At the G₀W₀@HSE06 level, ThAgAsO (No. 129) (start: HSE06) shows a lowest direct HSE06+G0W0 bandgap of 0.88 eV and a smallest vertical gap relative to the band gap E_g, both from HSE06-based G₀W₀ of 0.32 eV.
According to r²SCAN, Sc2V4Co3C3 (No. 15) has an avg. Bader vol. (Sc) of 10.1 Å3, an avg. Bader vol. (V) of 9.4 Å3, an avg. Bader vol. (Co) of 16.8 Å3 and an avg. Bader vol. (C) of 11.6 Å3.
According to r²SCAN, LaPtZnAl2 (No. 129) has an interband imaginary permittivity ε″ at 3 eV of 9.9 and an interband imaginary permittivity ε″ at 5 eV of 8.7.
At the r2SCAN+rVV10 level, Y2MnTe4 (No. 227) shows a vibrational free energy at 50 K of 20 meV/atom, a vibrational free energy at 100 K of 13 meV/atom, a vibrational free energy at 200 K of -15 meV/atom, a vibrational free energy at 298 K of -54 meV/atom, a vibrational free energy at 600 K of -220 meV/atom and a vibrational free energy at 1000 K of -499 meV/atom.
When Li2EuGeS4 (I-42m) is measured, the band gap is 2.54 eV (tetragonal). At the r2SCAN+rVV10 level, Li2EuGeS4 (No. 121) shows a calculated bandgap of 0.31 eV.
At the r2SCAN+rVV10 with HSE06 band edges level, O_i in litharge (lead(II) oxide) (remark: further charges may be stable) shows a (0/-2) defect level above the top of the valence band of 1.31 eV and a (0/-2) defect level below the bottom of the conduction band of 0.58 eV.
At the r2SCAN+rVV10 level, Cr2SnTe5 (No. 11) shows a V/N of 28.3 Å^3/atom.
According to r²SCAN, Ca6Cu2Ga (Immm) has an avg. Bader vol. (Ca) of 18.7 Å3, an avg. Bader vol. (Cu) of 37.2 Å3 and an avg. Bader vol. (Ga) of 57.0 Å3.